{"compound": "BiIrO4", "space_group": "P21/c, monoclinic", "method": "r2SCAN", "magnetization M [μB/atom]": 0.00}
{"compound": "FePd2", "space_group": "Pnma, orthorhombic", "method": "r2SCAN", "magnetization M [μB/atom]": 1.34}
{"compound": "Cs2RbAs2", "space_group": "C2/c, monoclinic", "method": "r²SCAN+rVV10", "magnetization M [μB/atom]": 0.20}
{"compound": "LaAlN", "space_group": "P4/nmm, tetragonal", "method": "r²SCAN+rVV10", "magnetization M [μB/atom]": 0.00}
{"compound": "TiH2I3", "space_group": "P63/mmc, hexagonal", "method": "r²SCAN+U+rVV10", "magnetization M [μB/atom]": 0.00}
{"compound": "hexagonal Eu(OH)3", "method": "r2SCAN", "magnetization M [μB/atom]": 0.86}
{"compound": "NaAl(SeO4)2", "space_group": "C2/m", "method": "r2SCAN", "magnetization M [μB/atom]": 0.00}
{"compound": "MoNi9Ga2", "space_group": "P4/mmm, tetragonal", "method": "r2SCAN", "magnetization M [μB/atom]": 0.00}